Calculated properties

crystal	symmetry	functional	wavelength of the reflectance dip [nm]	reflectance at the dip minimum [%]
Cr2O6Y	P-31m	r²SCAN+U	420	13
MgMn4Ti5	P4/mmm	r2SCAN	460	52
La3Ni4P4O2	I4/mmm	r2SCAN	580	28
La3Ag2Sn4	C2/m	r2SCAN	450	44
ScTeSe	Cmcm	r²SCAN+rVV10	410	31
As3Ca2Mg5N2	I4/mmm	r2SCAN	740	10
pyrite-type N2Pd	-	r2SCAN	520	47
AsBa2Cu2Sb	P-6m2	r²SCAN+rVV10	410	32